DFT results

[r²SCAN+rVV10] Nd4PoTe5 (Pmc21) (remark: 4f moments left out): magnetic moment = 0.00 μB/formula unit
[DFT (r2SCAN)] Zn2Ru2O5 (Pmn21): net moment = 0.07 μB/formula unit